First-principles data

Within r2SCAN, CoFe3Tl4O8 (P2, no. 3) (remark: another spin order may be lower) is found to have a total spin moment per formula unit of 0.99 μB.

ArSi3O6 (I41/amd, no. 141) was studied in r2SCAN, where its net magnetic moment equals 0.00 μB per formula unit.

Within r²SCAN+rVV10, AgRbGeF6 (P312, no. 149) is found to have a magnetic moment per formula unit of 0.00 μB.

Within v2-sregTM, Fe4Ag5 (I4/mmm) (remark: another spin order may be lower) is found to have a total magnetic moment of 10.98 μB/formula unit.

Within r2SCAN, Fe4CeSb12 skutterudite is found to have a total magnetic moment of 0.00 μB per formula unit.

Within HSEsol, CaIn2P2 (P63/mmc) is found to have a total magnetic moment of 0.00 μB/formula unit.

Within PBEsol, GaZnNd (P63mc, no. 186) (remark: 4f moments left out) is found to have a net moment per formula unit of 0.00 μB.

CuRh (P-6m2, no. 187) was studied in revPBE, where its magnetic moment per formula unit equals 0.31 μB.

β-platinum diiodide was studied in r²SCAN+D4, where its magnetic moment per formula unit equals 0.00 μB.

Within r²SCAN+D3(BJ), Zr3MoS4Se2Te2 (P1) (remark: another spin order may be lower) is found to have a total magnetization of 2.00 μB per formula unit.

SrAs2O6 (P-31m, no. 162) was studied in r2SCAN, where its net moment equals 0.00 μB/formula unit.

Within HSE06, GeSi3 (I-42d, no. 122) is found to have a total magnetic moment of 0.00 μB/formula unit.

Within PBEsol+SOC, Fe3Ta2Nb (P4/mmm, no. 123) is found to have a net moment per formula unit of 2.69 μB.

Within HSE06, Rb4SnS4 (P-43n) is found to have a net magnetic moment of 0.00 μB/formula unit.

Within r2SCAN, Si9O4N7 (P21, no. 4) is found to have a net moment of 0.00 μB/formula unit.

HfCu2O3 (C2/c, no. 15) was studied in r2SCAN, where its magnetic moment equals 0.00 μB/formula unit.

caesium selenide (Fm-3m, no. 225) was studied in rev-vdW-DF2, where its net magnetic moment per f.u. equals 0.00 μ_B.

K4Sc2S5 (P21/c) was studied in r²SCAN+rVV10, where its net magnetic moment equals 0.00 μB/formula unit.

Lu2Zn4ThO4S5 (I-4m2) was studied in r2SCAN, where its magnetic moment equals 0.00 μB/formula unit.

In2PdBa3 (Pnma, no. 62) was studied in r2SCAN, where its total magnetic moment equals 0.00 μB per formula unit.

Within r²SCAN+rVV10, LaBa4S5 (I4/m, no. 87) is found to have a magnetic moment of 0.00 μB per formula unit.

Within r2SCAN, Pt6LaB2 (R-3m, no. 166) is found to have a total spin moment of 0.00 μB per formula unit.

Within r2SCAN, Rb2BiNbO6 (Amm2) is found to have a total spin moment per formula unit of 0.00 μB.

Within HSE06, MgV2O6 (C2/m) is found to have a magnetic moment of 0.00 μB/formula unit.

Within rev-vdW-DF2, Cs2BaTiSe5 (P212121) is found to have a total magnetic moment of 0.00 μB/formula unit.

Bi3IrRh2Hf3 (I-4m2, no. 119) was studied in PBE, where its magnetic moment equals 0.00 μB per formula unit.

Cu2CeSi2 (I4/mmm, no. 139) was studied in vdW-DF-cx, where its net moment equals 0.00 μB/formula unit.

Within r²SCAN+rVV10, iridium triantimonide (Im-3, no. 204) is found to have a total magnetic moment of 0.00 μB per formula unit.

Within r²SCAN+rVV10, C11H8FeN4O7 (P-1) is found to have a magnetic moment per formula unit of 4.00 μB.

Within HSE06+D3, ScYSrTe4 (Pnma, no. 62) is found to have a net magnetic moment of 0.00 μB per formula unit.

rhodonite (manganese metasilicate) (P-1, no. 2) was studied in r²SCAN+U (remark: the magnetic order is undecided), where its magnetic moment per formula unit equals 1.0 μB.

lithium indium chloride (Fmmm, no. 69) was studied in r2SCAN, where its net moment per formula unit equals 0.00 μB.